Computed values

With r2SCAN+rVV10, we obtain for Cs₂NiAs₂ [No. 63] an electrons per atom (filled shells, Cs 5p) of 5.9, a band centre from the valence band top (filled shells, Cs 5p) of -10.04 eV, an electrons per atom (filled shells, Ni 3d) of 8.9, a band centre from the valence band top (filled shells, Ni 3d) of -1.23 eV, an electrons per atom (filled shells, As 4s) of 1.7 and a band centre from the valence band top (filled shells, As 4s) of -10.72 eV. With DFT (r2SCAN), we obtain for YFe₃CoB [No. 191] an electrons per atom (filled shells, B 2p) of 2.9 and a band centre from the Fermi level (filled shells, B 2p) of -3.42 eV. Calculations on Cs₄LaNp₃O₁₂ [No. 139] with r2SCAN+U yield an electrons per atom (filled shells, Np 6d) of 1.7, a band centre from the valence band top (filled shells, Np 6d) of -3.35 eV, an electrons per atom (filled shells, Np 5f) of 3.6, a band centre from the valence band top (filled shells, Np 5f) of -1.65 eV, an electrons per atom (filled shells, O 2p) of 4.7 and a band centre from the valence band top (filled shells, O 2p) of -2.24 eV. Calculations on Zr₃CoNiRhAl₃ [No. 174] with DFT (r2SCAN) yield an electrons per atom (filled shells, Zr 4d) of 3.0, a band centre from the Fermi level (filled shells, Zr 4d) of -2.33 eV, an electrons per atom (filled shells, Co 3d) of 7.8, a band centre from the Fermi level (filled shells, Co 3d) of -2.04 eV, an electrons per atom (filled shells, Ni 3d) of 8.9 and a band centre from the Fermi level (filled shells, Ni 3d) of -2.26 eV. With DFT (r2SCAN), we obtain for ScMgIr₄ [No. 216] an electrons per atom (filled shells, Sc 3d) of 1.8, a band centre from the Fermi level (filled shells, Sc 3d) of -2.62 eV, an electrons per atom (filled shells, Ir 5d) of 8.0 and a band centre from the Fermi level (filled shells, Ir 5d) of -3.26 eV. Calculations on KPbF₃ [No. 198] with DFT (r2SCAN) yield an electrons per atom (filled shells, F 2p) of 5.7 and a band centre from the valence band top (filled shells, F 2p) of -2.65 eV. With DFT (r2SCAN), we obtain for Bi₇Ta₃O₁₈ [No. 12] an electrons per atom (filled shells, O 2p) of 5.0 and a band centre from the valence band top (filled shells, O 2p) of -2.91 eV. Calculations on ScGa₂ [No. 65] with DFT (r2SCAN) yield an electrons per atom (filled shells, Sc 3d) of 2.0, a band centre from the Fermi level (filled shells, Sc 3d) of -1.85 eV, an electrons per atom (filled shells, Ga 4s) of 1.1, a band centre from the Fermi level (filled shells, Ga 4s) of -6.22 eV, an electrons per atom (filled shells, Ga 4p) of 2.1 and a band centre from the Fermi level (filled shells, Ga 4p) of -3.16 eV. With r2SCAN+rVV10, we obtain for C6H6N4NiS2 [P212121] an electrons per atom (filled shells, Ni 3d) of 8.3, a band centre from the valence band top (filled shells, Ni 3d) of -1.94 eV, an electrons per atom (filled shells, C 2p) of 2.5, a band centre from the valence band top (filled shells, C 2p) of -5.43 eV, an electrons per atom (filled shells, N 2p) of 3.7 and a band centre from the valence band top (filled shells, N 2p) of -4.38 eV. With DFT (r2SCAN), we obtain for BaNb(PO₄)₂ [No. 12] an electrons per atom (filled shells, Ba 5p) of 6.0, a band centre from the valence band top (filled shells, Ba 5p) of -13.15 eV, an electrons per atom (filled shells, Nb 4d) of 2.8, a band centre from the valence band top (filled shells, Nb 4d) of -5.16 eV, an electrons per atom (filled shells, P 3p) of 1.0 and a band centre from the valence band top (filled shells, P 3p) of -7.91 eV. With DFT (r2SCAN), we obtain for Zr₂Ir₂Ge [No. 15] an electrons per atom (filled shells, Ge 4p) of 3.0 and a band centre from the Fermi level (filled shells, Ge 4p) of -3.92 eV. Calculations on TlBr₃ [No. 12] with r2SCAN+rVV10 yield an electrons per atom (filled shells, Tl 6s) of 1.1, a band centre from the valence band top (filled shells, Tl 6s) of -5.44 eV, an electrons per atom (filled shells, Tl 6p) of 1.4, an electrons per atom (filled shells, Br 4p) of 5.2 and a band centre from the valence band top (filled shells, Br 4p) of -1.21 eV.